Ir1 O8 S2 Tl1 [P3̄] by r2SCAN+SOC => electronic band gap at the r2SCAN+SOC level 2.73 eV
Ni2 Si1 Ti1 [P6₃/mmc] by r²SCAN => incompressibility 200 GPa
NiSi64 [R-3m], interstitial Au by r2SCAN, against HSE06's band edges => EC − ED 0.10 eV, acceptor ionisation energy (EA − EV) 0.80 eV, min(ET − EV, EC − ET) for the deepest defect level 0.10 eV
C1 Hf2 N2 Ta1 [I4mm] by PET-OMat-S (machine-learned potential) => volume per atom 11.6 A^3/atom